DFT results

[LDA] InGaO3 II, -2.25% strain applied along the [11-20] axis: energy difference ΔE with respect to the unstrained lattice = 3.358 meV/atom, stress along the uniaxial loading direction (positive for tension) = -4.254 GPa
[r2SCAN] rhombohedral LiBiSe2 (#166): modulus of the bismuth nuclear quadrupole coupling e²Qq/h = 33.7 MHz, maximum bismuth nuclear quadrupole resonance (NQR) frequency = 5.61 MHz, electric field gradient V_zz at Se = 1.98 ×10²¹ V/m², Se-site field-gradient asymmetry parameter = 0.00
[r2SCAN+rVV10] rhombohedral ZrCo5Al2 (#166) (remark: doubtful: the run may have ended in a false, metastable or unconverged electronic or spin state): DOS within ~0.2 eV of E_F = 0.627 states/eV per atom, spin polarization P close to the Fermi level = 4.99 %, maximum local spin moment = 1.672 Bohr magnetons
[PBEsol] tetragonal Cs2MgPbS4 (#121): C13 = 7.23 GPa, C33 = 85.31 GPa, C44 = 8.94 GPa, ν (Hill average) = 0.278, longitudinal acoustic velocity (polycrystalline average) = 2.966 km s⁻¹, S-wave velocity of the polycrystalline material = 1.644 km s⁻¹
[r2SCAN] orthorhombic MgAu2(SO4)4 (#43): bulk modulus K = 44 GPa
[HSE06] Pt2SnO6 (C2/m): E_f = -0.85 eV per atom
[r2SCAN] monoclinic Au8In2Sb (#12): electronic density of states N(E_F) with SO coupling = 0.29 per eV per atom
[r2SCAN with HSE06 band edges] breyite (CaSiO3) (P-1), N on O's site, site 2i at 0.45 0.69 0.86, in the growth that favours it most: formation energy for E_F in the middle of the band gap = 1.43 eV
[r2SCAN+rVV10] monoclinic ScPSe4 (#12): lattice vibrational free energy at 50 K = 34 meV/atom, lattice vibrational free energy at 100 K = 29 meV/atom, lattice vibrational free energy at 200 K = 9 meV/atom, lattice vibrational free energy at 298 K = -22 meV/atom, lattice vibrational free energy at 600 K = -159 meV/atom, lattice vibrational free energy at 1000 K = -398 meV/atom
[r2SCAN] CsMgPdF6 (Imma): CBM effective mass = 6.60 m_0
[r2SCAN+rVV10] Ge2Sb2Te5(0001) [P-3m1]/GaSe(0001) [P63/mmc] interface: interfacial work of separation = 0.22 J m⁻², minimum distance across the interface d_min = 3.74 Å, potential step due to the interface dipole = 0.07 eV
[r2SCAN] 4H-SiC (P63mc), Ga on Si's site next to interstitial C: binding energy (> 0 is attractive) for (Ga_Si–C_i)^1+ from Ga_Si^1- + C_i^2+ = 1.38 eV, binding energy (> 0 is attractive) for (Ga_Si–C_i)^0 from Ga_Si^1- + C_i^1+ = 0.78 eV, binding energy (> 0 is attractive) for (Ga_Si–C_i)^1- from Ga_Si^1- + C_i^0 = 0.25 eV